First-principles data

According to DFT (r2SCAN), TiNb10VB24 (#187) has a volume of the conventional unit cell (36 atoms) of 326.5 Å³ and a volume per atom of 9.070 Å³. At the DFT (r2SCAN) level, BaCaSn2O6 (#26) shows a volume of the conventional unit cell of 267.4 Å³ and a number of formula units Z of 2.